Simulation summary

Compound, Space group, observed, Functional, Result
NaOH·2H2O, Pmm2, -, r2SCAN+rVV10, density 1.66 g/cm³; formation energy ΔEcp relative to the most competing phases 31 meV per atom; crystal binding energy relative to isolated atoms 3.57 eV/atom
Ba2Ru2HgAs2, P4/mmm, -, r2SCAN+rVV10, density 7.82 g/cm³; crystal binding energy relative to isolated atoms 4.29 eV/atom; electronic DOS g(EF) 0.606 per eV per atom
Sr2Mn2PdSb4, P4mm, -, PBE, density 6.27 g/cm³; formation energy ΔEcp relative to the most competing phases 31 meV per atom; crystal binding energy relative to isolated atoms 3.36 eV/atom; electronic DOS g(EF) 0.48 per eV per atom
Ni5 Y1, #191, "density = 7.76 g/cm³ (CaCu5 type, X-ray density from lattice constants)", r2SCAN+rVV10, density 8.08 g/cm³; formation energy ΔEcp relative to the most competing phases -33 meV per atom; crystal binding energy relative to isolated atoms 5.10 eV/atom; electronic DOS g(EF) 0.71 per eV per atom
F1 In1 Na2 O2, #164, -, r2SCAN, density 4.77 g/cm³; formation energy ΔEcp relative to the most competing phases 0 meV per atom; crystal binding energy relative to isolated atoms 4.09 eV/atom
As1 Mn1 Rh1, #189, -, r2SCAN, density 8.58 g/cm³; formation energy ΔEcp relative to the most competing phases -19 meV per atom; crystal binding energy relative to isolated atoms 4.36 eV/atom; electronic DOS g(EF) 0.54 per eV per atom
Rh1 Sc2 Si2, #12, -, r2SCAN, density 4.86 g/cm³; formation energy ΔEcp relative to the most competing phases 18 meV per atom; crystal binding energy relative to isolated atoms 5.61 eV/atom; electronic DOS g(EF) 0.50 per eV per atom
Cs3RbAu4, Pm-3m, -, PBE, density 5.30 g/cm³; formation energy ΔEcp relative to the most competing phases 13 meV per atom; crystal binding energy relative to isolated atoms 2.18 eV/atom